Calculated properties

* MnNi2 [Cmcm, orthorhombic]: r2SCAN unscreened free-electron (Drude) plasma energy 5.54 eV, unscreened plasma energy (minimum over polarisation directions) 5.05 eV, lowest plasmon energy 12.03 eV, LSPR quality factor −ε′/ε″ (λ = 633 nm) 0.14, solar absorptance at zero transmittance 39 %, T_vis of a 10 nm film 22 %
* Mg2Rh5ZnP2 [P4/mbm]: r2SCAN unscreened free-electron (Drude) plasma energy 3.42 eV, unscreened plasma energy (minimum over polarisation directions) 2.15 eV, lowest plasmon energy 19.58 eV, LSPR quality factor −ε′/ε″ (λ = 633 nm) 0.19, solar absorptance at zero transmittance 43 %, T_vis of a 10 nm film 31 %
* URu3B2 [P6/mmm, hexagonal]: r2SCAN unscreened free-electron (Drude) plasma energy 3.35 eV, unscreened plasma energy (minimum over polarisation directions) 3.00 eV, lowest plasmon energy 15.97 eV, solar absorptance at zero transmittance 42 %, T_vis of a 10 nm film 16 %, bandwidth of hyperbolic dispersion 0.00 eV
* Ti6Ir2In [C2/m, monoclinic]: r2SCAN unscreened free-electron (Drude) plasma energy 2.52 eV, unscreened plasma energy (minimum over polarisation directions) 1.90 eV, lowest plasmon energy 14.91 eV, solar absorptance at zero transmittance 42 %, T_vis of a 10 nm film 18 %, bandwidth of hyperbolic dispersion 0.00 eV
* Zr4CuGe [P4/mcc]: r2SCAN unscreened free-electron (Drude) plasma energy 3.00 eV, unscreened plasma energy (minimum over polarisation directions) 2.55 eV, lowest plasmon energy 16.33 eV, LSPR quality factor −ε′/ε″ (λ = 633 nm) 0.11, solar absorptance at zero transmittance 41 %, T_vis of a 10 nm film 27 %
* Y2Au3Ga4Al [P-4m2]: r2SCAN unscreened free-electron (Drude) plasma energy 4.99 eV, unscreened plasma energy (minimum over polarisation directions) 4.20 eV, lowest plasmon energy 13.95 eV, LSPR quality factor −ε′/ε″ (λ = 633 nm) 0.05, solar absorptance at zero transmittance 42 %, T_vis of a 10 nm film 24 %
* Sc2RhPdGa4 [Amm2]: r2SCAN unscreened free-electron (Drude) plasma energy 4.52 eV, unscreened plasma energy (minimum over polarisation directions) 3.98 eV, lowest plasmon energy 14.42 eV, LSPR quality factor −ε′/ε″ (λ = 633 nm) 0.11, solar absorptance at zero transmittance 43 %, T_vis of a 10 nm film 30 %
* Hf2Rh3Zn [P-3m1, trigonal]: r2SCAN unscreened free-electron (Drude) plasma energy 3.72 eV, lowest plasmon energy 15.07 eV, solar absorptance at zero transmittance 49 %, T_vis of a 10 nm film 37 %, bandwidth of hyperbolic dispersion 0.00 eV, average interband ε₂ between 800 and 2500 nm 27
* RhGeTe4 [C2/m, monoclinic]: r2SCAN+rVV10 unscreened free-electron (Drude) plasma energy 3.96 eV, unscreened plasma energy (minimum over polarisation directions) 3.31 eV, lowest plasmon energy 18.22 eV, LSPR quality factor −ε′/ε″ (λ = 633 nm) 0.15, solar absorptance at zero transmittance 38 %, T_vis of a 10 nm film 18 %
* MgGa7 [Fm-3m]: r2SCAN unscreened free-electron (Drude) plasma energy 9.83 eV, lowest plasmon energy 13.69 eV, LSPR quality factor −ε′/ε″ (λ = 633 nm) 3.1, solar absorptance at zero transmittance 8 %, T_vis of a 10 nm film 9 %, average interband ε₂ between 800 and 2500 nm 116
* CaRh2IrGa4 [R-3m, rhombohedral]: r2SCAN unscreened free-electron (Drude) plasma energy 3.90 eV, unscreened plasma energy (minimum over polarisation directions) 1.33 eV, lowest plasmon energy 17.15 eV, solar absorptance at zero transmittance 46 %, T_vis of a 10 nm film 26 %, bandwidth of hyperbolic dispersion 0.00 eV
* Ti4PdPt [P4/mmm, tetragonal]: r2SCAN unscreened free-electron (Drude) plasma energy 4.74 eV, unscreened plasma energy (minimum over polarisation directions) 3.63 eV, lowest plasmon energy 11.47 eV, LSPR quality factor −ε′/ε″ (λ = 633 nm) 0.19, solar absorptance at zero transmittance 39 %, T_vis of a 10 nm film 19 %
* Hf2GaTe [Cmcm, orthorhombic]: r2SCAN+rVV10 unscreened free-electron (Drude) plasma energy 3.32 eV, unscreened plasma energy (minimum over polarisation directions) 2.58 eV, lowest plasmon energy 17.75 eV, solar absorptance at zero transmittance 53 %, T_vis of a 10 nm film 35 %, bandwidth of hyperbolic dispersion 0.00 eV
* Ru2Ir3Zn [P4/mmm, tetragonal]: r2SCAN unscreened free-electron (Drude) plasma energy 6.80 eV, unscreened plasma energy (minimum over polarisation directions) 5.17 eV, LSPR quality factor −ε′/ε″ (λ = 633 nm) 0.43, solar absorptance at zero transmittance 26 %, T_vis of a 10 nm film 10 %, bandwidth of hyperbolic dispersion 0.00 eV
* SnSbTe4 [C2/m, monoclinic]: r2SCAN+rVV10 unscreened free-electron (Drude) plasma energy 5.67 eV, unscreened plasma energy (minimum over polarisation directions) 2.50 eV, lowest plasmon energy 16.57 eV, LSPR quality factor −ε′/ε″ (λ = 633 nm) 0.25, solar absorptance at zero transmittance 33 %
* Tb2Ni3B6 [Cmmm, orthorhombic]: r2SCAN unscreened free-electron (Drude) plasma energy 3.28 eV, unscreened plasma energy (minimum over polarisation directions) 2.76 eV, lowest plasmon energy 18.27 eV, LSPR quality factor −ε′/ε″ (λ = 633 nm) 0.29, solar absorptance at zero transmittance 43 %, T_vis of a 10 nm film 30 %
* Y2Pt12Si7 [P-3, trigonal]: r2SCAN unscreened free-electron (Drude) plasma energy 2.37 eV, unscreened plasma energy (minimum over polarisation directions) 1.92 eV, lowest plasmon energy 19.12 eV, LSPR quality factor −ε′/ε″ (λ = 633 nm) 0.07, solar absorptance at zero transmittance 45 %, T_vis of a 10 nm film 30 %
* LaTaB4 [P6/mmm, hexagonal]: r2SCAN unscreened free-electron (Drude) plasma energy 4.41 eV, unscreened plasma energy (minimum over polarisation directions) 3.38 eV, lowest plasmon energy 22.61 eV, solar absorptance at zero transmittance 44 %, T_vis of a 10 nm film 21 %, bandwidth of hyperbolic dispersion 0.00 eV
* BaRhAl9 [P6_3/mmc, hexagonal]: r2SCAN unscreened free-electron (Drude) plasma energy 3.78 eV, unscreened plasma energy (minimum over polarisation directions) 3.71 eV, lowest plasmon energy 13.50 eV, LSPR quality factor −ε′/ε″ (λ = 633 nm) 0.22, solar absorptance at zero transmittance 34 %, T_vis of a 10 nm film 15 %
* Pt3Bi4Te2 [P31m]: r2SCAN+rVV10 unscreened free-electron (Drude) plasma energy 4.89 eV, unscreened plasma energy (minimum over polarisation directions) 4.43 eV, lowest plasmon energy 16.92 eV, LSPR quality factor −ε′/ε″ (λ = 633 nm) 0.20, solar absorptance at zero transmittance 34 %, T_vis of a 10 nm film 21 %
* LaScAs [P4/nmm, tetragonal]: r2SCAN+rVV10 unscreened free-electron (Drude) plasma energy 2.23 eV, unscreened plasma energy (minimum over polarisation directions) 1.95 eV, lowest plasmon energy 14.13 eV, solar absorptance at zero transmittance 57 %, T_vis of a 10 nm film 40 %, bandwidth of hyperbolic dispersion 0.00 eV
* AcSbS [P4/nmm, tetragonal]: r2SCAN+rVV10 unscreened free-electron (Drude) plasma energy 4.97 eV, unscreened plasma energy (minimum over polarisation directions) 0.23 eV, lowest plasmon energy 12.48 eV, LSPR quality factor −ε′/ε″ (λ = 633 nm) 0.08, solar absorptance at zero transmittance 48 %
* La4Ir2Sn [Cmcm, orthorhombic]: r2SCAN unscreened free-electron (Drude) plasma energy 2.00 eV, unscreened plasma energy (minimum over polarisation directions) 1.62 eV, lowest plasmon energy 11.74 eV, solar absorptance at zero transmittance 48 %, T_vis of a 10 nm film 26 %, bandwidth of hyperbolic dispersion 0.00 eV
* Y6Ru5Au [Immm, orthorhombic]: r2SCAN unscreened free-electron (Drude) plasma energy 5.13 eV, lowest plasmon energy 11.49 eV, LSPR quality factor −ε′/ε″ (λ = 633 nm) 0.40, solar absorptance at zero transmittance 40 %, T_vis of a 10 nm film 39 %, bandwidth of hyperbolic dispersion 0.00 eV
* Ca2MgAl [P4/mmm, tetragonal]: r2SCAN unscreened free-electron (Drude) plasma energy 4.27 eV, unscreened plasma energy (minimum over polarisation directions) 3.43 eV, lowest plasmon energy 10.91 eV, LSPR quality factor −ε′/ε″ (λ = 633 nm) 0.03, solar absorptance at zero transmittance 36 %, T_vis of a 10 nm film 25 %
* Ra2PtScO6 [Fm-3m, cubic]: r2SCAN unscreened free-electron (Drude) plasma energy 1.48 eV, lowest plasmon energy 0.75 eV, transparency window width above the plasmon energy 0.11 eV, solar absorptance at zero transmittance 83 %, T_vis of a 10 nm film 89 %, average interband ε₂ between 800 and 2500 nm 1.9
* Sr3Mg2Zn [P4/mmm, tetragonal]: r2SCAN unscreened free-electron (Drude) plasma energy 4.30 eV, lowest plasmon energy 8.93 eV, LSPR quality factor −ε′/ε″ (λ = 633 nm) 0.47, solar absorptance at zero transmittance 34 %, T_vis of a 10 nm film 39 %, bandwidth of hyperbolic dispersion 0.00 eV
* CaNi4Sb12 [Im-3]: r2SCAN unscreened free-electron (Drude) plasma energy 3.49 eV, lowest plasmon energy 15.73 eV, LSPR quality factor −ε′/ε″ (λ = 633 nm) 0.06, solar absorptance at zero transmittance 37 %, T_vis of a 10 nm film 18 %, average interband ε₂ between 800 and 2500 nm 44
* Ta8Nb3 [C2/m]: r2SCAN unscreened free-electron (Drude) plasma energy 7.34 eV, unscreened plasma energy (minimum over polarisation directions) 7.14 eV, lowest plasmon energy 22.37 eV, LSPR quality factor −ε′/ε″ (λ = 633 nm) 0.45, solar absorptance at zero transmittance 31 %, T_vis of a 10 nm film 39 %
* TaNbBeB [Amm2, orthorhombic]: r2SCAN unscreened free-electron (Drude) plasma energy 4.86 eV, unscreened plasma energy (minimum over polarisation directions) 3.96 eV, lowest plasmon energy 8.02 eV, solar absorptance at zero transmittance 47 %, T_vis of a 10 nm film 24 %, bandwidth of hyperbolic dispersion 0.00 eV
* TaCrIr2 [I4/mmm, tetragonal]: r2SCAN unscreened free-electron (Drude) plasma energy 3.54 eV, lowest plasmon energy 9.21 eV, solar absorptance at zero transmittance 41 %, T_vis of a 10 nm film 15 %, average interband ε₂ between 800 and 2500 nm 43
* Ti3GeC [Cmcm, orthorhombic]: r2SCAN unscreened free-electron (Drude) plasma energy 3.80 eV, unscreened plasma energy (minimum over polarisation directions) 2.71 eV, lowest plasmon energy 19.78 eV, solar absorptance at zero transmittance 49 %, T_vis of a 10 nm film 27 %, bandwidth of hyperbolic dispersion 0.00 eV